Computed values

r²SCAN predicts that the (102) surface plane of In3GaSb4 [I-42m, tetragonal] has an adsorption energy of whole CH4 in r2SCAN of -0.09 eV.
r²SCAN predicts that the (010) surface plane of LuNiIn2 [Cmcm, orthorhombic] has an adsorption energy of whole CH4 in r2SCAN of -0.27 eV.